Simulation summary

| Formula | Symmetry | Functional | DOS at E_F [per eV per atom] |
|---|---|---|---|
| Y3Rh2Ge3 | No. 63 | r2SCAN meta-GGA | 0.41 |
| B19 TiAu martensite | - | r2SCAN meta-GGA | 0.77 |
| CaPt4Au8 | No. 139 | r2SCAN meta-GGA | 0.47 |
| PtAgAu | No. 12 | r2SCAN meta-GGA | 0.40 |